Simulation summary

With SevenNet-l3i5 (machine-learned potential), we obtain for Fe$_2$CoPd [#123] (remark: doubtful: it relaxed to a cell whose proportions differ from the given one's by over 8%) a conventional cell volume (Z = 1) of 50.96 Å³ and a volume per atom of 12.74 Å³.

Calculations on FeZn$_2$Al$_3$Ga$_3$ [#189] with DFT (r2SCAN) yield a conventional cell volume of 134.5 Å³, a number of atoms in the cell of 9 and a volume per atom of 14.94 Å³.

With revTPSS, we obtain for CeOs$_4$P$_{12}$ [#204] a conventional cell volume (34 atoms) of 521.2 Å³ and a volume per atom of 15.33 Å³.

With SevenNet-0 (machine-learned potential), we obtain for Cu$_2$AlGaO$_4$ [#164] a conventional cell volume of 86.33 Å³ and a number of formula units Z of 1.

With PET-MAD-S 1.6 (machine-learned potential), we obtain for strontium hexafluorotitanate [#225] a conventional cell volume of 629.0 Å³ and a number of atoms in the cell of 32.

With DFT (r2SCAN), we obtain for Sr$_4$PbO$_5$ [#87] a conventional cell volume of 345.0 Å³, a number of formula units Z of 2 and a volume per atom of 17.25 Å³.

With DFT (PBEsol), we obtain for Mn$_3$Co$_3$Pt$_2$Ni$_2$ [#99] a conventional cell volume (Z = 1) of 122.3 Å³.

Calculations on SrPtAs [#109] with AM05 yield a conventional cell volume (Z = 4) of 273.0 Å³.